DFT results

crystal & space group & functional & volume of the unit cell [Å³] & number of formula units Z \\
\hline
LuPd2Au & C2/m & r²SCAN & 137.4 & 2 \\